PBEsol+DMFT at 600 K with a fixed double counting predicts that Ti₄NbTe₈ (Cm) (double counting: fixed, bands: pbesol, kelvin: 600) has a minimum of the magnetic-ion character at the VBM and at the CBM (DMFT, 0 if gapless or if the gap is set by a wide band) of 0.00 % and an electronic heat capacity coefficient by DMFT of 26.1 mJ/(mol K²).